DFT results

With DFT (r2SCAN), we obtain for Ga15 Sb1 Se32 Te8 (#82) a unit cell volume of 3050 Å³ and a number of atoms in the cell of 112.

Calculations on Ba1 Cu16 Ge8 Hg7 S32 (#111) with r²SCANh yield a unit cell volume (Z = 1) of 1290 Å³ and a volume per atom of 20.16 Å³.

With r²SCAN+rVV10, we obtain for Ni2Cu3Bi3 (Cmcm) a unit cell volume (32 atoms) of 551.4 Å³.

Calculations on wurtzite GaP (#186) with DFT (PBEsol) yield a unit cell volume of 82.43 Å³ and a number of atoms in the cell of 4.

Calculations on U3Pt3Sn4 (I-43d) with DFT (PBE) yield a unit cell volume (40 atoms) of 924.8 Å³ and a volume per atom of 23.12 Å³.

With DFT (PBEsol), we obtain for delafossite CuInO2 a unit cell volume (hexagonal axes) of 162.7 Å³ and a number of formula units Z of 3.

Calculations on the lanthanum platinum germanide La2PtGe (#38) with optB88-vdW yield a unit cell volume of 212.0 Å³ and a number of formula units Z of 2.

Calculations on N2 O1 Sn1 V4 (#187) with OFR2 yield a unit cell volume (Z = 1) of 88.25 Å³ and a volume per atom of 11.03 Å³.

Calculations on intermetallic HfPt6Cu5 (#65) with DFT (r2SCAN) yield a unit cell volume (Z = 2) of 339.4 Å³.

Calculations on O6 Sb2 Zn1 (#12) with DFT (PBEsol) yield a unit cell volume of 220.5 Å³ and a number of atoms in the cell of 18.

Calculations on SrNi2Ge2 (I4/mmm) with vdW-DF-cx yield a unit cell volume of 174.5 Å³ and a number of formula units Z of 2.

With DFT (r2SCAN), we obtain for the rubidium potassium bismuth fluoride Rb2KBiF6 (#225) a unit cell volume (40 atoms) of 854.4 Å³ and a volume per atom of 21.36 Å³.

Calculations on Fe3Co2Sn (P-3m1) with DFT (r2SCAN) yield a unit cell volume of 76.74 Å³ and a number of atoms in the cell of 6.

Calculations on the copper telluride CuTe5 (#65) with DFT (LDA) yield a unit cell volume of 332.6 Å³ and a number of formula units Z of 2.

With r²SCAN+rVV10, we obtain for ZrO2 (Pca21) a unit cell volume (Z = 4) of 135.7 Å³ and a volume per atom of 11.31 Å³.

With WC, we obtain for the strontium magnesium rhodium nitride SrMgRh2N2 (#123) a unit cell volume (Z = 1) of 95.52 Å³.

Calculations on hcp Hf (P63/mmc) with DFT (PBEsol) (remark: doubtful) yield a unit cell volume (2 atoms) of 43.09 Å³.

With hybrid DFT (HSE06), we obtain for Al1 B1 Mg1 O4 (#62) a unit cell volume of 241.6 Å³, a number of formula units Z of 4 and a volume per atom of 8.630 Å³.

Calculations on CaCdSi2As4 (I-4) with DFT (r2SCAN) yield a unit cell volume of 394.9 Å³ and a number of atoms in the cell of 16.

Calculations on O6 Si1 Sn1 Zn2 (#146) with rigid-ion Morse (force field) yield a unit cell volume (hexagonal axes) of 295.9 Å³ and a number of atoms in the cell of 30.

With DFT (r2SCAN), we obtain for the thallium molybdenum fluoride Tl3MoF6 (#12) a unit cell volume of 381.4 Å³ and a number of formula units Z of 2.

Calculations on Ge1 Nb2 Ru3 Si2 Ta1 (#38) with PET-MAD-S 1.6 (machine-learned potential) yield a unit cell volume (18 atoms) of 268.2 Å³ and a volume per atom of 14.90 Å³.

Calculations on Ca4MgZnP2As2 (Cm) with optB88-vdW yield a unit cell volume of 477.2 Å³, a number of formula units Z of 2 and a volume per atom of 23.86 Å³.

Calculations on intermetallic Fe3Zn (#221) with DFT (PBE) yield a unit cell volume of 48.76 Å³ and a number of atoms in the cell of 4.